compound; symmetry; case; functional; remark; result; observed
Nb2MoW; Ama2; -; DFT-HSE06; -; "density of states within about 0.4 eV of the Fermi energy 0.781 states/eV per atom; Γ-point frequency of the computational cell's topmost phonon branch 258.3 cm^-1; alloy formation enthalpy from the Pm-3n parent compounds Nb3W and Mo3W -29.20 meV atom⁻¹"; -
GaP(110) [F-43m]/AlInN2(100) [Pmc21] [wurtzite (11-20)] interface; -; -; r²SCAN+rVV10 with HSE06 band edges; -; "valence-band edge of GaP above that of AlInN2 0.64 eV; conduction-band edge of GaP above that of AlInN2 0.34 eV"; -
amorphous Ga–Se (28 at.% Ga and 72 at.% Se); -; -; r²SCAN+rVV10; a learned potential made the glass; volumetric mass density 4.58 g/cm³; -
Li2RaSiSe4; I-42m, #121; -; DFT-HSE06; -; formation energy from the elements -1.35 eV atom⁻¹; -
rock-salt MgS; Fm-3m; -; DFT-r2SCAN; -; formation energy from the elements -1.68 eV atom⁻¹; formation enthalpy -347 kJ/mol (298 K)
gallium(III) arsenide (GaAs); -; S_As-Te_As associate; DFT-r2SCAN; the host may rearrange around S_As–Te_As(0); (+2/0) defect level above the top of the valence band 0.97 eV; -
ZrAuIn; P-62c, #190; -; DFT-r2SCAN; -; net spin moment 0.00 μ_B/atom; -
Ti5Ni16; P-6m2, #187; spin polarisation off; DFT-r2SCAN; -; volume 11.5 A^3/atom; -